Calculated properties

SnHfSi2O7 in C2, interstitial H | r2SCAN with HSE06 band edges | E(−1/+1) - E_VBM 1.99 eV | E_CBM - E(−1/+1) 2.18 eV
bismuth platinate (Bi2Pt2O7) in Fd-3m, O-site Cl, at (0.42, 0.12, 0.12), Wyckoff 48f | r2SCAN with HSE06 band edges (remark: further charges may be stable) | E(0/+1) - E_VBM 1.49 eV | E_CBM - E(0/+1) 0.60 eV
cesium hexafluorohafnate (Cs2HfF6) in P-3m1, Hf-site Al | HSE06 (remark: further charges may be stable) | E(−1/0) - E_VBM 2.32 eV | E_CBM - E(−1/0) 7.26 eV
beryllium diphosphide (BeP2) in C2/c, P vacancy defect, on the 4e position, fractional coordinates 0, 0.07, 0.25 | DD-RSH-CAM (remark: further charges may be stable) | E(0/+1) - E_VBM 0.59 eV | E_CBM - E(0/+1) 0.99 eV | E(−1/0) - E_VBM 1.38 eV | E_CBM - E(−1/0) 0.21 eV
silver scandium indium oxide (Ag2ScInO4) in P-3m1, O-site N, Wyckoff 2d, x = 1/3, y = 2/3, z = 0.41 | r2SCAN with HSE06 band edges (remark: further charges may be stable) | E(−1/0) - E_VBM 0.80 eV | E_CBM - E(−1/0) 1.38 eV
Sr3Si2As4 in C2/c, Sn on As's site, site 8f at 0.25 0.2 0.28 | HSE06 | E(0/+1) - E_VBM 0.24 eV | E_CBM - E(0/+1) 1.25 eV | E(−1/0) - E_VBM 0.92 eV | E_CBM - E(−1/0) 0.58 eV
SnCdAg2Se3S in Cm, interstitial H | HSE06 | E(0/+1) - E_VBM 0.81 eV | E_CBM - E(0/+1) 0.01 eV
ordered Ga0.5Al0.5F3 in R-3, Ga vacancy defect | r2SCAN with HSE06 band edges | E(−3/−2) - E_VBM 6.27 eV | E_CBM - E(−3/−2) 2.66 eV
Ba3NF3 in P2_1/m, interstitial Ba | HSE06 (remark: further charges may be stable) | E(+1/+2) - E_VBM 1.83 eV | E_CBM - E(+1/+2) 0.44 eV | E(0/+1) - E_VBM 2.06 eV | E_CBM - E(0/+1) 0.21 eV
diamond (carbon), substitutional Cu atom | HSE06 | E(+1/+2) - E_VBM 0.03 eV | E_CBM - E(+1/+2) 5.28 eV | E(0/+1) - E_VBM 1.25 eV | E_CBM - E(0/+1) 4.05 eV | E(−1/0) - E_VBM 2.36 eV | E_CBM - E(−1/0) 2.94 eV
α-magnesium silver antimonide, Mg vacancy defect | HSE06 | E(−1/0) - E_VBM 0.00 eV | E_CBM - E(−1/0) 0.30 eV | E(−2/−1) - E_VBM 0.01 eV | E_CBM - E(−2/−1) 0.28 eV
lithium hafnate (Li2HfO3) in C2/c, O-site Cl, at (0.23, 0.42, 0.51), Wyckoff 8f | r2SCAN with HSE06 band edges | E(0/+1) - E_VBM 5.52 eV | E_CBM - E(0/+1) 0.50 eV
wurtzite beryllium selenide, Be-site Mn | r2SCAN with HSE06 band edges (remark: further charges may be stable) | E(−1/0) - E_VBM 3.73 eV | E_CBM - E(−1/0) 0.39 eV
Ca2ThSi8O20 in I422, Ca vacancy | r2SCAN with HSE06 band edges (remark: further charges may be stable) | E(−2/−1) - E_VBM 2.76 eV | E_CBM - E(−2/−1) 4.03 eV
cubic Y2O3 in Ia-3, Si on Y's site next to a vacancy of Y | HSE06 (remark: the host may rearrange around Si_Y–v_Y(+1)) | E(−2/+1) - E_VBM 1.78 eV | E_CBM - E(−2/+1) 3.88 eV
As2Se2S in C2/m, S-site N | r2SCAN+rVV10 with HSE06 band edges | E(−1/0) - E_VBM 0.00 eV | E_CBM - E(−1/0) 1.11 eV
hexagonal lanthanum(III) oxide, interstitial Au | r2SCAN with HSE06 band edges (remark: further charges may be stable) | E(+1/+2) - E_VBM 1.62 eV | E_CBM - E(+1/+2) 3.67 eV | E(−1/+1) - E_VBM 3.16 eV | E_CBM - E(−1/+1) 2.13 eV
skippenite (Bi2TeSe2) in R-3m, Pb on Bi's site | r2SCAN+rVV10 with HSE06 band edges | E(−1/0) - E_VBM 0.00 eV | E_CBM - E(−1/0) 1.19 eV
Cu3P4S3Br3 in Pnma, interstitial H | HSE06 | E(0/+1) - E_VBM 0.80 eV | E_CBM - E(0/+1) 1.91 eV | E(−1/0) - E_VBM 1.55 eV | E_CBM - E(−1/0) 1.16 eV
lutetium tungsten oxide (Lu6WO12) in R-3, interstitial Lu | HSE06 (remark: further charges may be stable) | E(+2/+3) - E_VBM 2.78 eV | E_CBM - E(+2/+3) 1.54 eV | E(+1/+2) - E_VBM 3.61 eV | E_CBM - E(+1/+2) 0.71 eV
calcium copper zinc phosphide (Ca2CuZn2P3) in P6_3/mmc, Ca-site Li | HSE06 | E(−1/0) - E_VBM 0.02 eV | E_CBM - E(−1/0) 0.87 eV
ferroelectric orthorhombic hafnium dioxide, complex of O-site F and Hf-site Y | HSE06 | E(0/+1) - E_VBM 0.43 eV | E_CBM - E(0/+1) 5.66 eV | E(−2/0) - E_VBM 5.63 eV | E_CBM - E(−2/0) 0.45 eV
RbSbS2 in P-1, interstitial S | HSE06 | E(0/+2) - E_VBM 0.67 eV | E_CBM - E(0/+2) 2.02 eV | E(−2/0) - E_VBM 1.81 eV | E_CBM - E(−2/0) 0.88 eV
CaZrGeO5 in P-1, N on O's site, site 2i at 0.31 0.89 0.63 | HSE06 (remark: further charges may be stable) | E(−1/0) - E_VBM 2.30 eV | E_CBM - E(−1/0) 3.37 eV